DFT results

r2SCAN+rVV10 gives CuGaSe2 (Pna21) a unit cell volume of 344.5 Å³ and a number of atoms in the cell of 16. r2SCAN predicts that KSbSe2 (P-1) has a volume of the unit cell (Z = 4) of 505.3 Å³ and a volume per atom of 31.58 Å³. r2SCAN+rVV10 gives BaBi2O4 (I4/mmm) a unit-cell volume (Z = 2) of 257.2 Å³. r2SCAN+rVV10 gives CuHfTe3Tl (Cmmm) a cell volume of 689.3 Å³ and a number of atoms in the cell of 24. HSEsol predicts that K3Zr2Cl9 (P63/m) has a unit cell volume of 801.4 Å³ and a number of atoms in the cell of 28. r2SCAN gives Al3Pt2V (P4/mmm) a unit cell volume of 86.58 Å³, a number of atoms in the cell of 6 and a volume per atom of 14.43 Å³. r2SCAN predicts that CuInPt (P4/nmm) has a volume of the conventional unit cell (6 atoms) of 100.4 Å³. r2SCAN predicts that Hf3Co6AlIn2 (Immm) has a cell volume V (24 atoms) of 347.5 Å³. PBEsol gives Ga4Nb11 (P2/m) a conventional cell volume of 503.1 Å³, a number of atoms in the cell of 30 and a volume per atom of 16.77 Å³. BEEF-vdW predicts that Au2S4SnSr (I222) has a volume of the unit cell of 439.6 Å³ and a number of formula units Z of 2. PBEsol predicts that GaIn3P4 (R3m) has a unit cell volume (hexagonal axes, 24 atoms) of 577.5 Å³. SevenNet-0 (machine-learned potential) gives BiInO2Sc (I4mm) a unit cell volume of 193.5 Å³ and a number of formula units Z of 2. PBE+U gives sarcopside Fe3O8P2 (P2_1/c) a volume of the unit cell (26 atoms) of 314.9 Å³ and a volume per atom of 12.11 Å³. PBEsol gives Pd5Zn (C2/m) a volume of the unit cell of 171.9 Å³, a number of atoms in the cell of 12 and a volume per atom of 14.32 Å³. PET-OMAD-S (machine-learned potential) gives Pb3C2Ge (P3m1) a unit cell volume (12 atoms) of 264.4 Å³. PBE predicts that BiNO2Sr (I4/mcm) has a unit cell volume of 312.8 Å³ and a number of atoms in the cell of 20.